Computed values

FeAl(BO3)2 (space group R-3) (at 600 K) was studied in r²SCAN+U, where its lattice contribution to the thermal conductivity parallel to a equals 10 W m-1 K-1, its b-axis lattice thermal conductivity equals 10 W m-1 K-1 and its lattice thermal conductivity along the c axis equals 8.6 W m-1 K-1.